First-principles data

| Formula | Space group | Theory | Unit-cell volume [Å³] | Number of atoms in the cell |
|---|---|---|---|---|
| CaVO2H | P4/mmm | DFT-HSE06 | 52.87 | 5 |